First-principles data

## Fe2Ir5Mn (No. 55)
r2SCAN + SOC results
orbital moments (spins along a, Mn): 0.065 μB
orbital moments (spins along c, Mn): 0.086 μB
orbital moments (spins along c, Fe): 0.085 μB

## K4Ge9O20 (I41/a)
r2SCAN results
bulk over shear modulus: 1.68
longitudinal sound speed: 5.18 km/s
transverse sound speed: 2.98 km/s
mean sound speed: 3.31 km/s
Debye temperature: 407 K
minimum lattice thermal conductivity: 1.1 W/(m K)

## Ag3Al4SnSr2 (No. 115)
r2SCAN results
volume: 22.6 Å³/atom

## Ba5OS4 (No. 79)
r2SCAN+rVV10 results
electron mass (in the ab plane): 0.49 m_e
electron mass (along c): 0.68 m_e

## Ca3MgPd3 (No. 63)
r2SCAN results
resistivity times mean free path along worst axis: 22.9 ×10⁻¹⁶ Ω m²

## Cl4HgNa2 (No. 65)
HSE06 results
calculated band gap: 3.74 eV

## O2SSc2 (No. 194)
r2SCAN results
mean phonon frequency (Sc): 266 cm-1
mean phonon frequency (O): 436 cm-1
mean phonon frequency (S): 263 cm-1

## NiCu (Cm)
r2SCAN results
resistivity times mean free path along worst axis: 16.8 ×10⁻¹⁶ Ω m²

## CaV4O4(PO4)4 (P-1)
r2SCAN+U results
magnetisation: 0.069 T

## non-crystalline B57C22H21 (1.436 g/cm3)
r2SCAN with HSE06's shift results
remark: a learned potential made the glass; this method failed a lab check: refractive index
refractive index at 633 nm: 2.432

## Co3Ir3Nb2 (No. 47)
r2SCAN results
calculated band gap with spin-orbit coupling: 0.00 eV

## tetragonal AlGaAs2(112) [zincblende (110)]/hexagonal WS2(0001) interface
r2SCAN+rVV10 with HSE06 band edges results
valence offset (film less substrate): 0.03 eV
conduction offset (film less substrate): 0.27 eV

## tetragonal Nb3Si
PBEsol results
superconducting temperature at other mu star (0.10): 0.74 K
superconducting temperature at other mu star (0.16): 0.00 K

## SrCa2LaNi8 (R3m)
r2SCAN results
density: 6.836 g/cm³
mean distance to the nearest neighbour: 2.669 Å
lattice constant a: 5.097 Å
lattice constant c: 25.14 Å
mean distance from Ca to its 16 nearest neighbours: 3.003 Å
mean distance from Sr to its 16 nearest neighbours: 3.055 Å

## Ge3Si3VW2(1 1 0) (No. 107), slab thickness = 9.1 Å
r2SCAN+SOC results
density of states within about 0.2 eV of the Fermi level: 0.618 states/eV per atom

## SnMo6Se8 (R-3)
r2SCAN results
magnetic moment: 0.00 μB/atom

## Ag2AlInO4 (No. 164), in the ScAg2InO4 lattice
PBEsol results
calculated band gap: 0.59 eV

## CuSnIrS4 (P4122)
HSE06 results
calculated least direct gap: 2.13 eV

## Cmcm ZrSi2(021) on Pnma BaCu2Se2(101)
r2SCAN+rVV10 with HSE06 band edges results
remark: this method failed a lab check: a barrier's change between two metals on one substrate
electron barrier: 0.87 eV
hole barrier: 0.82 eV

## KPrSnTe3 (No. 156)
HSE06 results
remark: 4f levels left out
calculated band gap: 1.35 eV

## Sn3Sb4 (R-3m)
r2SCAN+rVV10 results
shear modulus: 27.1 GPa
Young's modulus: 67.7 GPa
Poisson ratio: 0.25
density: 6.85 g/cm³
hydrostatic bulk modulus: 44.8 GPa
universal anisotropy index: 2.2

## AuNb (No. 67)
r2SCAN results
formation energy: -0.14 eV/atom

## CoGaNiO4 (No. 91)
r2SCAN+U results
field gradient Vzz (Ni): -0.29 ×10²¹ V/m²
field gradient's asymmetry (Ni): 0.69
quadrupole coupling size (Ni): 1.12 MHz
highest NQR line (Ni): 0.602 MHz
field gradient Vzz (Co): -1.47 ×10²¹ V/m²
field gradient's asymmetry (Co): 0.01

## P3Y4 (No. 166)
r2SCAN+rVV10 results
colour CIELAB (L*): 58
colour CIELAB (a*): 12
colour CIELAB (b*): -8
colour CIELAB (C*): 15

## Ag2MgSc3 (No. 123)
r2SCAN results
unscreened plasma energy of free electrons: 4.22 eV
least unscreened plasma energy over polarisations: 3.80 eV
lowest plasmon: 11.53 eV
plasmonic quality −ε1/ε2 at 633 nm: 0.33
sunlight absorbed by an opaque piece: 43 %
daylight through a 10 nm film: 40 %

## Hf2PdRuSb2 (No. 122)
r2SCAN + SOC results
remark: The undoped crystal's own electrons and holes change the coefficient by 10 μV/K or more up to 10¹⁸ per cm³ at 900 K, and the second set's often at heavier doping and lower temperature too. Those values hang on the gap, and on giving electrons and holes the same relaxation time. HSE06 gives these bands a gap of 1.12 eV
undoped conductivity over relaxation time (600 K): 0.0014 ×10¹⁸ per Ω m s
undoped conductivity over relaxation time (900 K): 0.049 ×10¹⁸ per Ω m s

## LuMn4P2 (No. 136)
r2SCAN results
formation energy: -0.72 eV/atom

## Cu3Sr5 (No. 140)
r2SCAN results
volume: 33.0 Å³/atom

## rhombohedral Bi4Te3(10-14)/cubic CdSe(111)A stack
r2SCAN+rVV10 results
work of separation: 0.45 J/m²
shortest distance across: 2.96 Å
interface dipole: -0.14 eV

## Rb2Mo3O10 (C2/c)
r2SCAN results
energy above hull: 0.0 meV/atom
cohesive energy: 5.33 eV/atom
density: 3.88 g/cm³

## Au2CaMg5 (No. 71)
r2SCAN results
states at the Fermi level: 0.43 per eV per atom

## Ba3Ga3Si2 (No. 63)
r2SCAN results
interband ε2 (3 eV): 13
interband ε2 (5 eV): 7.1